DFT results

Formula & Space group & Case & Method & Remark & Result & measured \\
\hline
gold & - & ε$_{biax}$ = -1.5% in the (110) plane & PBE+SOC & - & N(E) within ~0.2 eV of E$_F$ 0.292 states/eV per atom; Fermi-surface average of v$_F$ 13.10 10⁵ m/s & - \\
TiTaNb$_2$ & P4mm & in the unit cell of TiTaMo$_2$ & r2SCAN & - & N(E) within ~0.2 eV of E$_F$ 1.428 states/eV per atom; Fermi-surface average of v$_F$ 4.233 10⁵ m/s; direction-averaged Drude plasma frequency 7.247 eV; ω$_p$ (basal plane) 7.728 eV; free-carrier plasma energy in the c direction 6.173 eV; ρ$_{0λ}$ averaged over transport directions 4.839 10⁻¹⁶ Ω m² & - \\
ZrNbMoC2 & R3m, rhombohedral & - & LDA & - & N(E) within ~0.2 eV of E$_F$ 0.300 states/eV per atom & - \\
LiGa$_2$Sn & Fm$\bar{3}$m & - & LDA & doubtful & N(E) within ~0.2 eV of E$_F$ 0.499 states/eV per atom; Fermi-surface average of v$_F$ 8.376 10⁵ m/s & - \\
Ru$_3$Pt & P$\bar{6}$m2 & in the unit cell of Ru$_3$Cu & PBEsol & - & N(E) within ~0.2 eV of E$_F$ 0.751 states/eV per atom; Fermi-surface average of v$_F$ 5.298 10⁵ m/s; direction-averaged Drude plasma frequency 7.138 eV; ω$_p$ (basal plane) 7.836 eV; free-carrier plasma energy in the c direction 5.481 eV; ρ$_{0λ}$ averaged over transport directions 6.073 10⁻¹⁶ Ω m² & - \\
A15 V$_3$Au & - & - & PBE & - & N(E) within ~0.2 eV of E$_F$ 1.786 states/eV per atom & - \\
theta-Al$_2$Cu & I4/mcm & - & LDA & - & N(E) within ~0.2 eV of E$_F$ 0.330 states/eV per atom & - \\
tantalum trialuminide & I4/mmm & in the unit cell of VAl$_3$ & TPSS & - & N(E) within ~0.2 eV of E$_F$ 0.133 states/eV per atom & - \\
B20 PtGa & - & - & r2SCAN & - & N(E) within ~0.2 eV of E$_F$ 0.197 states/eV per atom & - \\
A15 Nb$_3$Ir & - & - & r2SCAN & - & N(E) within ~0.2 eV of E$_F$ 0.557 states/eV per atom & - \\
HfTiGeSi$_3$ & C2 & (100) slab, 4.3 Å thick film & r2SCAN & - & N(E) within ~0.2 eV of E$_F$ 0.458 states/eV per atom & - \\
LiTi$_2$O$_4$ & Imm2 & - & r2SCAN+D3(BJ) & - & N(E) within ~0.2 eV of E$_F$ 0.203 states/eV per atom & - \\
CsCl-type ScRu & - & - & PBE & - & N(E) within ~0.2 eV of E$_F$ 0.943 states/eV per atom; Fermi-surface average of v$_F$ 5.129 10⁵ m/s & - \\
TiW$_2$ & P$\bar{3}$m1 & - & PBE & - & N(E) within ~0.2 eV of E$_F$ 1.066 states/eV per atom; Fermi-surface average of v$_F$ 3.649 10⁵ m/s & - \\
ordered W$_{0.8}$Mo$_{0.2}$ & Fmmm & - & optB88-vdW & - & N(E) within ~0.2 eV of E$_F$ 0.489 states/eV per atom & - \\
Ag$_2$CuAl & P3m1 & - & r2SCAN & - & N(E) within ~0.2 eV of E$_F$ 0.261 states/eV per atom; Fermi-surface average of v$_F$ 9.042 10⁵ m/s; polycrystalline shear modulus in the Voigt-Reuss-Hill approximation 35.64 GPa; VRH Young's modulus 96.77 GPa; C11 158.6 GPa; C12 96.29 GPa & - \\
AgAl$_3$ & I4/mmm & in the unit cell of CuAl$_3$ & vdW-DF-cx & - & N(E) within ~0.2 eV of E$_F$ 0.316 states/eV per atom; Fermi-surface average of v$_F$ 13.08 10⁵ m/s & - \\
cuprostibite (dicopper antimonide) & - & - & PBEsol & - & N(E) within ~0.2 eV of E$_F$ 0.292 states/eV per atom; polycrystalline shear modulus in the Voigt-Reuss-Hill approximation 43.10 GPa; VRH Young's modulus 114.3 GPa; C11 162.6 GPa; C12 67.11 GPa; C13 86.52 GPa & Young's modulus = 101 GPa (intermetallic grain in 70Bi-20Sb-10Cu solder, nanoindentation) \\
CrB-type CaSi & Cmcm & - & PBE & - & N(E) within ~0.2 eV of E$_F$ 0.452 states/eV per atom; Fermi-surface average of v$_F$ 3.734 10⁵ m/s & - \\
ordered RuGe$_{0.5}$Si$_{0.5}$ & P4/mmm & - & PBEsol & doubtful & N(E) within ~0.2 eV of E$_F$ 0.143 states/eV per atom & - \\
L12 Pt$_3$Sn & Pm$\bar{3}$m & at 12 GPa & SCAN & - & N(E) within ~0.2 eV of E$_F$ 0.283 states/eV per atom; Fermi-surface average of v$_F$ 3.561 10⁵ m/s & - \\
L12 LiAl$_3$ & - & - & SCAN & - & N(E) within ~0.2 eV of E$_F$ 0.301 states/eV per atom; Fermi-surface average of v$_F$ 12.16 10⁵ m/s & - \\
rock-salt lanthanum phosphide & - & uniaxially strained by +1.5% along [001], zero transverse strain & PBE+D3 & - & N(E) within ~0.2 eV of E$_F$ 0.088 states/eV per atom; total energy per atom referenced to zero strain 2.863 meV atom⁻¹; uniaxial normal stress (compression negative) 2.337 GPa & - \\
Al4P3Sb & R3m & on the lattice of Al4P3As & PBEsol & - & N(E) within ~0.2 eV of E$_F$ 0.084 states/eV per atom & - \\
yttrium mononitride & Fm$\bar{3}$m & in the unit cell of ScN & RPBE & doubtful & N(E) within ~0.2 eV of E$_F$ 0.042 states/eV per atom & - \\
NbMoN2 & P-6m2 & at 5 GPa & rev-vdW-DF2 & - & N(E) within ~0.2 eV of E$_F$ 0.390 states/eV per atom & - \\
Pb2Si & Fm-3m & - & RPBE & - & N(E) within ~0.2 eV of E$_F$ 0.392 states/eV per atom; Fermi-surface average of v$_F$ 6.983 10⁵ m/s & - \\
SrCd$_2$Si$_2$ & I4/mmm & in the unit cell of SrCd$_2$Ge$_2$ & optB88-vdW & - & N(E) within ~0.2 eV of E$_F$ 0.416 states/eV per atom & - \\
ZrNbC & R3m & - & r2SCAN+SOC & - & N(E) within ~0.2 eV of E$_F$ 0.631 states/eV per atom; Fermi-surface average of v$_F$ 4.034 10⁵ m/s & - \\
YAuGe & P6$_3$mc & - & PBE & doubtful & N(E) within ~0.2 eV of E$_F$ 0.147 states/eV per atom & - \\
Cu3Sn & P63/mmc & - & r2SCAN & - & N(E) within ~0.2 eV of E$_F$ 0.247 states/eV per atom & - \\
AuGa2 & Fm-3m & on the lattice of AuAl2 & PBEsol & - & N(E) within ~0.2 eV of E$_F$ 0.284 states/eV per atom; Fermi-surface average of v$_F$ 11.44 10⁵ m/s; direction-averaged Drude plasma frequency 7.664 eV; ρ$_{0λ}$ averaged over transport directions 10.65 10⁻¹⁶ Ω m² & - \\